{"formula": "rhombohedral Zr2CSe", "sg": "No. 166", "xc": "r2SCAN", "E_above_hull [meV/atom]": 71, "cohesive energy (E_coh) [eV/atom]": 6.70, "density of states at the Fermi level [per eV per atom]": 0.26, "band-structure Sommerfeld coefficient γ_band [mJ/(mol K²)]": 2.44, "volumetric mass density [g cm⁻³]": 6.80}
{"formula": "cubic CuCoIrW", "sg": "No. 216", "case": "at p = 6 GPa", "xc": "PBEsol+DMFT", "Sommerfeld constant [mJ/(mol K²)]": 19.276}
{"formula": "monoclinic TaInSr2O6", "sg": "No. 14", "xc": "r2SCAN, quasi-harmonic to first order, at constant pressure, with the electrons' part, if any", "constant-pressure heat capacity C_p at 300 K computed with the r2SCAN functional [J/(mol K)]": 206}
{"formula": "trigonal Eu2RbCl6", "sg": "No. 162", "xc": "r2SCAN+rVV10", "E_above_hull [meV/atom]": 33, "cohesive energy (E_coh) [eV/atom]": 4.08, "density of states at the Fermi level [per eV per atom]": 1.04, "band-structure Sommerfeld coefficient γ_band [mJ/(mol K²)]": 22.14, "volumetric mass density [g cm⁻³]": 3.28}